{"compound": "Ta2WCo", "space_group": "Fm-3m", "method": "HSE06", "unit cell volume [Å³]": 255.2, "number of atoms in the cell": 16}
{"compound": "B1 calcium monoselenide", "method": "PBE+D3", "volume of the unit cell (8 atoms) [Å³]": 207.2}